At the DFT (PBEsol) level, BeAg2TiO4 (beryllium silver titanium oxide) [No. 121] shows a conventional cell volume of 189.2 Å³ and a number of formula units Z of 2.
According to PET-MAD-S 1.6 (machine-learned potential), Al2B3P5 [No. 8] has a conventional cell volume of 293.9 Å³, a number of formula units Z of 2 and a volume per atom of 14.69 Å³.
According to DFT (PBEsol), TiW2RuN2 (titanium tungsten ruthenium nitride) [No. 44] has a conventional cell volume (12 atoms) of 139.6 Å³.
According to SCAN+rVV10, NbTaRuC (niobium tantalum ruthenium carbide) [No. 187] has a conventional cell volume of 108.6 Å³ and a number of atoms in the cell of 8.
According to HSE06 hybrid DFT, InYCO [No. 166] has a conventional cell volume (hexagonal axes, Z = 6) of 373.0 Å³ and a volume per atom of 15.54 Å³.
According to rev-vdW-DF2, fayalite (Fe2SiO4) has a conventional cell volume (Z = 4) of 298.8 Å³.
At the r2SCAN meta-GGA level, Ac2O2BrCl [P4mm] shows a conventional cell volume of 135.6 Å³ and a number of atoms in the cell of 6.
At the DFT (PBEsol) level, CdPb2SSe2 [No. 44] shows a conventional cell volume (Z = 2) of 304.9 Å³.
At the DFT (PBEsol) level, the Pt-Ni-Cu compound PtNi2Cu3 [No. 166] shows a conventional cell volume (hexagonal axes) of 421.5 Å³ and a number of atoms in the cell of 36.
According to HSE06+D3, FeWO4Cl [P4/nmm] has a conventional cell volume (Z = 2) of 230.0 Å³ and a volume per atom of 16.43 Å³.
According to DFT (PBEsol), ZrTiSi2 (zirconium titanium silicide) [No. 31] has a conventional cell volume of 127.4 Å³, a number of formula units Z of 2 and a volume per atom of 15.93 Å³.
According to r2SCAN meta-GGA, Sr2IrIn2As3 (strontium iridium indium arsenide) [No. 187] has a conventional cell volume of 211.7 Å³ and a number of formula units Z of 1.
At the r2SCAN+rVV10 level, NaBaAs [P4/nmm] shows a conventional cell volume (6 atoms) of 178.9 Å³.
According to PET-MAD-S 1.6+D3(BJ) (machine-learned potential), the In-Bi compound InBi [No. 136] has a conventional cell volume (8 atoms) of 319.6 Å³.
According to DFT (PBEsol), the Mg-Ir-Au compound Mg3IrAu2 [No. 123] has a conventional cell volume (Z = 1) of 98.07 Å³.
According to DFT (PBEsol), CsRbZnSe (cesium rubidium zinc selenide) [No. 216] has a conventional cell volume (16 atoms) of 559.8 Å³ and a volume per atom of 34.99 Å³.
At the PBE+D3(BJ) level, LiF2H [R-3m] shows a conventional cell volume (hexagonal axes, Z = 3) of 102.4 Å³.
At the BLYP level, CsCdI3 (cesium cadmium iodide) [No. 221] shows a conventional cell volume of 239.2 Å³ and a number of atoms in the cell of 5.
According to r2SCAN+D3(BJ), ReSTe [No. 160] has a conventional cell volume (hexagonal axes) of 185.6 Å³ and a number of formula units Z of 3.
At the PET-OMAD-S (machine-learned potential) level, the Ta-Au compound TaAu [No. 221] shows a conventional cell volume of 34.66 Å³, a number of atoms in the cell of 2 and a volume per atom of 17.33 Å³.
According to MACE-MPA-0+D3(BJ) (machine-learned potential), SI2 [No. 136] has a conventional cell volume of 221.3 Å³ and a number of atoms in the cell of 6.
According to r2SCAN+rVV10, Hf2CS2 [P-3m1] has a conventional cell volume of 89.55 Å³, a number of atoms in the cell of 5 and a volume per atom of 17.91 Å³.
According to PET-OMat-S (machine-learned potential), PdPt5Ge3 (palladium platinum germanide) [No. 38] has a conventional cell volume (Z = 2) of 285.5 Å³.
According to r2SCAN meta-GGA, YPd6Ga4 [P-6m2] has a conventional cell volume of 178.2 Å³, a number of atoms in the cell of 11 and a volume per atom of 16.20 Å³.
At the DFT (PBEsol) level, LaYSc2O6 [Cm] shows a conventional cell volume (Z = 2) of 260.6 Å³.
At the DFT (PBE) level, the Au-In compound AuIn2 [No. 194] shows a conventional cell volume (6 atoms) of 160.2 Å³.
At the DFT (PBE) level, the Ni-In compound Ni3In2 [No. 166] shows a conventional cell volume (hexagonal axes) of 469.5 Å³, a number of formula units Z of 6 and a volume per atom of 15.65 Å³.
According to DFT (PBE), ordered RuP0.5As0.5 [No. 26] has a conventional cell volume (8 atoms) of 117.9 Å³ and a volume per atom of 14.73 Å³.
At the PW91 level, KCuCl2 (potassium copper chloride) [No. 123] shows a conventional cell volume (4 atoms) of 97.82 Å³ and a volume per atom of 24.45 Å³.
At the MACE-MPA-0 (machine-learned potential) level, the Hg-Cd compound Hg2Cd [No. 139] (remark: doubtful: it relaxed to a cell whose proportions differ from the given one's by over 8%) shows a conventional cell volume of 153.8 Å³ and a number of formula units Z of 2.
At the PET-MAD-S 1.6 (machine-learned potential) level, Ga2AlAs3 (gallium aluminum arsenide) [No. 119] shows a conventional cell volume of 274.3 Å³, a number of formula units Z of 2 and a volume per atom of 22.86 Å³.
According to r2SCAN+U, cubic CoKF3 has a conventional cell volume of 67.15 Å³ and a number of atoms in the cell of 5.